Sc3MnNi2 (P4/mmm) was studied in r2SCAN, where its conventional cell volume equals 100.2 Å³, its number of atoms in the cell equals 6 and its volume per atom equals 16.69 Å³.
Within r2SCAN, HgIn (R-3m) (remark: doubtful: the k-mesh, or the interpolation on it, may be too coarse) is found to have a cell volume (hexagonal axes, 6 atoms) of 153.9 Å³.
Sc5Ga3 (P63/mcm) was studied in rev-vdW-DF2, where its conventional cell volume equals 330.7 Å³, its number of atoms in the cell equals 16 and its volume per atom equals 20.67 Å³.
Y5AgSe4 (C2/m) was studied in PET-MAD-S 1.6 (machine-learned potential), where its conventional cell volume (20 atoms) equals 492.7 Å³.
vanadium monoxide (Cmcm) was studied in r2SCAN, where its unit cell volume equals 157.3 Å³, its number of formula units Z equals 8 and its volume per atom equals 9.830 Å³.
Sn6AlGa2N3 (C2/m) was studied in r2SCAN, where its unit-cell volume (Z = 2) equals 454.3 Å³.
NaCl-type neptunium arsenide was studied in SCAN+rVV10, where its cell volume V equals 190.8 Å³ and its number of formula units Z equals 4.
Within PBEsol, RbLiTiO3 (Cmcm) is found to have a conventional cell volume of 312.5 Å³, a number of atoms in the cell of 24 and a volume per atom of 13.02 Å³.
Within rSCAN, hafnium dodecaboride (Fm-3m) is found to have a conventional cell volume (Z = 4) of 397.8 Å³.
Cs12Ag5CuGeTa5Te5S19 (P1) was studied in r2SCAN+rVV10, where its unit cell volume (48 atoms) equals 1602 Å³.
LiH9C5O2 (P21/c) was studied in r2SCAN+rVV10, where its conventional cell volume (Z = 4) equals 572.6 Å³.
Within PBEsol, RbLaSn2O6 (P4/mmm) is found to have a volume of the unit cell of 135.6 Å³ and a number of atoms in the cell of 10.
palladium ditelluride (Pa-3) was studied in PW91, where its unit cell volume (12 atoms) equals 303.2 Å³.
ordered Sr0.5Ca0.5TiO3 (I4mm) was studied in SevenNet-0 (machine-learned potential), where its unit-cell volume (20 atoms) equals 245.6 Å³.
GdPd2Au (P4/mmm) was studied in r2SCAN, where its conventional cell volume equals 72.52 Å³ and its number of atoms in the cell equals 4.
Within r2SCAN, orthorhombic dimolybdenum carbide is found to have a cell volume (12 atoms) of 149.0 Å³.